Formula, Space group, Case, Functional, Remark, Result
ZnO, F-43m, O vacancy, DD-RSH-CAM, further charges may be stable, (2+/0) level relative to the valence band maximum 2.60 eV; (2+/0) level's depth below the conduction band minimum 1.13 eV
Ba1 Ir2 Sn4, Pnma, -, r2SCAN meta-GGA, -, density of states at the Fermi level 0.31 per eV per atom
Mo4 Re2 Se8 Ti1, P-1, "double counting: fixed, bands: r2scan, kelvin: 600", r2SCAN+DMFT at 600 K with a fixed double counting, -, "magnetic-ion character at the poorer band edge in DMFT, set to 0 if gapless or if a wide band determines the gap 30 %"
Ga2 Ir1 Pd1 Sr1, P4/nmm, -, r2SCAN meta-GGA, -, Sr-site Vzz -0.82 ×10²¹ V/m²; asymmetry parameter η of the Sr EFG tensor 0.00; modulus of the strontium nuclear quadrupole coupling e²Qq/h 6.06 MHz; highest NQR transition frequency for Sr 1.01 MHz; Pd-site Vzz -3.78 ×10²¹ V/m²; asymmetry parameter η of the Pd EFG tensor 0.00
Ca2 Pt3 Si4 V1, P-4m2, -, r2SCAN meta-GGA, -, "relative change in magnetic moment per unit volumetric strain, (dM/M)/(dV/V) 1.10; bulk modulus (K) 127 GPa"
Cu3 La2 Pd1, Pmm2, -, PET-OMat-S (machine-learned potential), -, E_form -0.4 eV per atom
Hf1 Pb1, Cmcm, -, HISS, -, D(E) averaged from about 0.2 eV below to about 0.2 eV above EF 0.398 states/eV per atom; Fermi velocity averaged over the Fermi surface 4.044 10⁵ m/s
K2 Li1 O4 V1, C2/m, -, DD-r2SCANH, -, "DD-r²SCANH direct–fundamental gap difference Eg,dir − Eg 0.06 eV"
Co4 Y5 Zr4, I4/m, -, r2SCAN meta-GGA, -, plasma energy 2.10 eV; √⟨v_F²⟩ 2.46 ×10⁵ m/s; ρλ 28.9 ×10⁻¹⁶ Ω m²; min. plasma freq. 1.60 eV; max. plasma freq. 2.85 eV; resistivity–mean free path product along the best axis 17.2 ×10⁻¹⁶ Ω m²
C3 Hf8 N3 S2, P-3m1, -, r2SCAN meta-GGA, -, S-site Vzz 4.60 ×10²¹ V/m²; asymmetry parameter η of the S EFG tensor 0.00; modulus of the sulfur nuclear quadrupole coupling e²Qq/h 7.71 MHz; highest NQR transition frequency for S 3.86 MHz
S2 Se1 Y2, Immm, same cell size and shape as Sc2S2Se, WC, -, computed lowest direct band-gap energy E_dir 1.604 eV
Ta1 Ti1 W6, P4/mmm, -, r2SCAN meta-GGA, "metallic, and in good metals electrons carry most of the heat", electronic contribution to the thermal conductivity at 300 K (Wiedemann–Franz law) 130 W m-1 K-1; Pugh's ratio B/G 2.69; compressional wave velocity 4.89 km s⁻¹; transverse elastic wave velocity vt 2.44 km s⁻¹; Debye sound velocity vD 2.73 km s⁻¹; Debye temperature (ΘD) 323 K; minimum lattice thermal conductivity 0.85 W m-1 K-1
Co3 Ga2 Ge1, Cmmm, -, r2SCAN meta-GGA, -, D(E) averaged from about 0.4 eV below to about 0.4 eV above EF 0.375 states/eV per atom; spin polarization near EF 21.47 %; maximum spin magnetic moment on a single atom 0.740 μB
Ca2 La2 N1 Sb2, I4/mmm, -, r2SCAN+rVV10, -, E_form -1.4 eV per atom
Ca2Si5N8, Pmn21, -, "r2SCAN+U ΔSCF, scaled to measurement", -, predicted lowest Ce³⁺ 4f → 5d excitation energy 2.83 eV
Sr3TcN3, R-3, -, r2SCAN meta-GGA, -, average volume per atom 19 Å^3/atom
MgO, Fm-3m, vacancy of Mg next to a vacancy of O, r2SCAN meta-GGA, -, "binding energy of the complex ((V_Mg–V_O)^+ formed from V_Mg^- + V_O^2+, > 0 is attractive) 1.91 eV; binding energy of the complex ((V_Mg–V_O)^0 formed from V_Mg^2- + V_O^2+, > 0 is attractive) 2.63 eV; binding energy of the complex ((V_Mg–V_O)^- formed from V_Mg^2- + V_O^+, > 0 is attractive) 1.38 eV; binding energy of the complex ((V_Mg–V_O)^2- formed from V_Mg^2- + V_O^0, > 0 is attractive) 0.14 eV"
Al3 Co1 Cu2 Hf1 Zr2, Amm2, -, r2SCAN meta-GGA, -, shear modulus 73.0 GPa; Young's modulus E 187 GPa; Poisson's ratio 0.28; ρ_calc 7.20 g/cc; bulk modulus (K) 141 GPa; universal anisotropic index 0.72
Cu1 In1 Sn1, F-43m, -, vdW-DF3-opt1, doubtful: it includes the strain energy of another functional's geometry, E_form 0.0 eV per atom
Cu1 F6 In1 Rb1, Imma, -, r2SCAN meta-GGA, -, Cu–F nearest-neighbor distance 1.85 Å; In–F nearest-neighbor distance 2.06 Å; Rb–F nearest-neighbor distance 2.93 Å
As4 Ge1 Hg2 Si1, I-4, +1% axial strain in the [001] direction, r2SCAN meta-GGA, -, mean ε_trans -0.349 %
Ag1 K2 P1, Cmcm, -, r2SCAN with spin–orbit coupling, "The undoped crystal's own electrons and holes change the coefficient by 10 μV/K or more up to 10¹⁸ per cm³ at 900 K, and the second set's often at heavier doping and lower temperature too. Those values hang on the gap, and on giving electrons and holes the same relaxation time. r2SCAN usually makes a gap too narrow. HSE06 gives these bands a gap of 1.83 eV", "a-axis Seebeck coefficient αa (undoped, T = 900 K) -770 μV/K; Seebeck tensor component Sbb at 900 K without doping -473 μV/K; undoped c-axis Seebeck coefficient at 900 K -743 μV/K"
In4 Ir1 Sc5, P4/mmm, -, r2SCAN meta-GGA, -, bulk modulus B 81 GPa
Hf1 N4 Ti1 Zr2, C2/m, -, DFT (PBEsol), -, average volume per atom 11 Å^3/atom